Simulation summary

We ran r²SCAN on TiV2S4 (space group C2/m) and found that its enthalpy of formation is -1.40 eV per atom.